Simulation summary

With r2SCAN+rVV10 with HSE06 band edges, we obtain for interstitial As in Rb2Mg5As4 (space group Cmcm) a (0/-) CTL above the VBM of 1.24 eV and a (0/-) CTL below the CBM of 0.87 eV.